DFT results

1. apatite-type NaSr$_3$Y(PO$_4$)$_3$F (space group No. 147): DFT (r2SCAN) stiffness matrix element C$_{15}$ 5.8 GPa
2. (1 1 0) F6 Na1 Ni1 Rb2 surface (space group No. 225), film thickness 5.9 Å: r2SCAN+rVV10 surface electron affinity χ 5.13 eV